crystal & space group & system & functional & remark & net magnetization [μB/atom] \\
\hline
orthorhombic NiWB & Pnma, orthorhombic & - & DFT (r2SCAN) & - & 0.00 \\
monoclinic Ti$_{3}$RhSr$_{4}$O$_{12}$ & C2/m, monoclinic & - & DFT (r2SCAN) & - & 0.05 \\
NdMn2SnSi & I4mm & - & DFT (r2SCAN) & 4f moments left out & 0.00 \\
Ag2TaSbO6 & Imma & - & DFT (r2SCAN) & - & 0.00 \\
rhombohedral VSe$_{2}$ (vanadium diselenide) & R3m, rhombohedral & 2D sheet, 1 layer & HISS & - & 0.33 \\
orthorhombic SnAl$_{2}$Co$_{2}$Si & Imma, orthorhombic & - & HISS & - & 0.21 \\
tetragonal CuRuFeMnTi$_{2}$ & P4/nmm, tetragonal & - & DFT (r2SCAN) & the magnetic order is undecided & 0.05 \\
monoclinic Fe$_{2}$NiCl$_{8}$ & C2/m, monoclinic & - & r2SCAN+U+rVV10 & - & 0.00 \\
monoclinic PbCr & P2$_{1}$, monoclinic & - & TM & - & 0.00 \\
BaSrTiRuO6 & F-43m & +1.5% uniaxial strain along [111] & DFT (PBEsol) & - & 0.20 \\
rhombohedral CoBa$_{2}$B$_{2}$O$_{6}$ & R$\bar{3}$m, rhombohedral & +1.2% biaxial strain in the (0001) plane & optB88-vdW & - & 0.27 \\
tetragonal CuMg$_{4}$O$_{5}$ & I4/m, tetragonal & - & hybrid DFT (HSE06) & - & 0.10 \\
tetragonal NbSiAs & P4/nmm, tetragonal & - & DFT (r2SCAN) & - & 0.00 \\
C14 Laves phase Fe$_{2}$Nb & - & - & rev-vdW-DF2 & - & 0.14 \\
tetragonal Ta$_{6}$Ba$_{5}$O$_{18}$ & P4/mmm, tetragonal & - & DFT (r2SCAN) & - & 0.00 \\
orthorhombic Pt$_{5}$Mn$_{3}$ & Cmmm, orthorhombic & - & DFT (r2SCAN) & - & 0.54 \\
tetragonal Pt$_{5}$FeSb & P4/mmm, tetragonal & - & DFT (r2SCAN) & - & 0.00 \\
TiMnCrO6 & P312 & - & DFT (PBEsol) & not the ground state & 0.56 \\
tetragonal Cu$_{2}$YbSr$_{2}$O$_{4}$Cl$_{2}$ & I4/mmm, tetragonal & - & r2SCAN+U & - & 0.00 \\
MnRh3Ge2 & P63/mmc & - & DFT (r2SCAN) & - & 0.00 \\
hexagonal Cd$_{2}$Y & P6/mmm, hexagonal & - & DFT (r2SCAN) & - & 0.07 \\
rhombohedral SbTiO$_{3}$ & R3m, rhombohedral & - & vdW-DF-cx & - & 0.20 \\
orthorhombic Nb$_{2}$Bi$_{4}$PbO$_{11}$Te & Pmc2$_{1}$, orthorhombic & - & DFT (r2SCAN) & - & 0.00 \\
Sr6LaCuAl4Os4O24 & P1 & - & r2SCAN+U & - & 0.00 \\